Simulation summary

Q: What does DFT-LDA give for TaNbN2 (space group Pmm2)?
A: The density of states within about 0.2 eV of the Fermi level is 0.069 states/eV per atom.

Q: What does r²SCAN give for Sr2CdAl3 (space group R-3m)?
A: The density is 4.17 g/cm³, the energy above competing phases is 47 meV/atom, the cohesive energy is 2.85 eV/atom and the states at Fermi level is 0.49 per eV per atom.